Calculations on a sheet of ZrSnS4 in P2/m (5 layers) with r2SCAN+rVV10 yield a cleaving energy of 0.28 J/m².
With r2SCAN+U, we obtain for Cs3NiO2(O2)2 in P-1 a ρ of 4.02 g/cc and an energy relative to the most stable decomposition products of 5 meV per atom.
Calculations on rock salt HfC with PBE yield a bulk modulus of 241 GPa. In experiments on it, the bulk modulus is 241 GPa (298 K).
With r2SCANh, we obtain for O9 Rb2 Sr2 Te2 in #164 a magnetization M of 0.00 μB/atom.
With PBEsol, we obtain for Sc2InN3 in I4/mmm (+2.4% uniaxial strain along [001], other dimensions held) an average nearest-neighbor distance of 2.236 Å, a shortest Sc–neighbor distance in the first coordination shell of 2.225 Å and a first-shell Sc bond distance (max.) of 2.362 Å.
With HSE06, we obtain for Cl1 N1 O4 Si3 in #8 a theoretical E_gap of 7.02 eV.
With r2SCAN, we obtain for H8 Mn1 Pu1 in #126 a magnetization M of 0.00 μB/atom.
Calculations on neutral V_Ge (next to 3 Co and 6 Ti) in Co3 Ge2 Si1 Ti3 in #143 (27-atom cell, from the pure elements) with MACE-MPA-0 (machine-learned potential) yield a formation enthalpy of 3.09 eV.
With r2SCAN, we obtain for Ba1 H6 Na2 Sr1 in #146 a volume of 15.7 Å3/atom.
With r2SCAN, we obtain for Al2 Mn1 in #139 a ΔH_f of -0.20 eV atom⁻¹.
Calculations on Ba1 Br2 in #160 with at 0 K, r2SCAN yield a maximum r_ij^S of 6.89 pm/V, a highest clamped EO figure of merit n³r of 33.3 pm/V and a highest ratio of constant-strain n³r to relative permittivity along the field of 5.78 pm/V.
With PBEsol, we obtain for Mg1 Te2 Ti1 in #164 a maximum local magnetic moment of 1.03 Bohr magnetons, a saturation magnetisation μ_0M_s of 0.00 T, a magnitude of the spin polarization at the Fermi level of 0.0 % and a lowest energy among non-FM spin configurations, referenced to FM of -44 meV per magnetic atom.